LaAsO3 in R3m was studied in MS2, where its mean electron effective mass equals 1.02 electron masses.

Within r2SCAN meta-GGA, Li3H3ICl2Br3 in Cm is found to have a mean electron effective mass of 0.48 electron masses.

Cs2RbTaPo4 in I-42m was studied in r²SCAN+rVV10, where its mean electron effective mass equals 0.91 electron masses.

AcGaIrO6 in P312 was studied in r2SCAN meta-GGA, where its mean electron effective mass equals 1.60 electron masses.

YInHf2O7 in Imma was studied in r²SCAN+rVV10, where its mean electron effective mass equals 0.34 electron masses.

Mg3HgS3Se in Amm2 was studied in v2-sregTM, where its mean electron effective mass equals 0.20 electron masses.

Within r²SCAN+rVV10, Na2TlPuBr8 in P2/m is found to have a mean electron effective mass of 0.68 electron masses.

Within r²SCAN+rVV10, RaPtCl5 in C2/c is found to have a mean electron effective mass of 0.12 electron masses.

Within DFT (PBEsol), wurtzite-kesterite Cu2ZnSiS4 (ε_[100] = -1.5%, uniaxial) is found to have a mean electron effective mass of 0.21 electron masses.

Within DFT (PBEsol), KLaSn2O6 in I-42m (+1% (001) biaxial strain) is found to have a mean electron effective mass of 0.32 electron masses.

Mg3Hg2Zn3S8 in P3m1 was studied in DFT (PBEsol), where its mean electron effective mass equals 0.16 electron masses.

Within r²SCAN+U+rVV10, CoMn2O6 in C2/m is found to have a mean electron effective mass of 1.20 electron masses.

Within r²SCAN+D3(BJ), C16H10ZnN4S4 in C2 (-1% biaxial strain in the (010) plane) is found to have a mean electron effective mass of 2.56 electron masses.

Within r²SCAN+rVV10, K3ScSb2 in Ibam is found to have a mean electron effective mass of 2.10 electron masses.

Within mBJ, CdAlInS2Te2 in C2 is found to have a mean electron effective mass of 0.27 electron masses.

Ti2Te2O5F5 in P2_1/m was studied in r²SCAN+U+rVV10, where its mean electron effective mass equals 14.00 electron masses.

Within r2SCAN meta-GGA, BaIn2O4 in Pnma is found to have a mean electron effective mass of 0.28 electron masses.

AgInSiS4 in I-4 was studied in mBEEF, where its mean electron effective mass equals 0.38 electron masses.

Within r2SCAN meta-GGA, Eu3AuO6 in P-1 is found to have a mean electron effective mass of 27.00 electron masses.

Within r2SCAN meta-GGA, TlAc2OsO8 in P-1 is found to have a mean electron effective mass of 2.60 electron masses.

Within HSE06+D3, C6I6 in P21/c is found to have a mean electron effective mass of 0.63 electron masses.

Within DFT (PBEsol), CsRb3Pd2H8 in P-4 is found to have a mean electron effective mass of 1.03 electron masses.

Within r2SCAN meta-GGA, MgAgAlSe3 in Cm (-2% uniaxial strain along [010]) is found to have a mean electron effective mass of 0.18 electron masses.

Within r2SCAN meta-GGA, Ac5Bi2O10Cl in C2/m is found to have a mean electron effective mass of 1.70 electron masses.

K2TiTeO6 in R3 was studied in r2SCAN meta-GGA, where its mean electron effective mass equals 1.10 electron masses.

TlSrMnBr5 in C2/c was studied in r²SCAN+U+rVV10, where its mean electron effective mass equals 1.70 electron masses.

Cs3KCdCl6 in R-3c was studied in r²SCAN+rVV10, where its mean electron effective mass equals 0.54 electron masses.

Within AK13, Rb2ZrI6 in Fm-3m (remark: doubtful) is found to have a mean electron effective mass of 2.23 electron masses.

Within r²SCAN+rVV10, SmSI-type HfNCl is found to have a mean electron effective mass of 0.89 electron masses.

Cs6VCl8 in Fm-3m was studied in r²SCAN+U+rVV10, where its mean electron effective mass equals 0.60 electron masses.

Na8OI3Br3 in R-3m was studied in r²SCAN+rVV10, where its mean electron effective mass equals 0.39 electron masses.

Al2SeS in P2/m was studied in DFT-LDA, where its mean electron effective mass equals 0.87 electron masses.